Calculated properties

TiV3N4 (space group Pm-3m) by r²SCAN → scattering efficiency of the strongest Raman line 0 ×10⁻⁹ per cm per sr, total Raman scattering efficiency 0 ×10⁻⁹ per cm per sr